DFT results

Task: estimate the DFT (r2SCAN) result for Pt4Sb3As (P-6m2, no. 187).
Answer: unit cell volume 161.4 Å³, number of atoms in the cell 8 and volume per atom 20.17 Å³

Task: estimate the EAM (force field) result for ZrAu3 (Pmmn, no. 59) (remark: doubtful: it relaxed to a cell whose proportions differ from the given one's by over 8%).
Answer: unit cell volume (8 atoms) 153.8 Å³

Task: estimate the GFN1-xTB (tight binding) result for W3MoS8 (P-6m2, no. 187).
Answer: unit cell volume 205.7 Å³ and number of atoms in the cell 12

Q: What does DFT (r2SCAN) give for Ac3Si6N11 (P4bm, no. 100)?
A: The unit cell volume (Z = 2) is 523.2 Å³.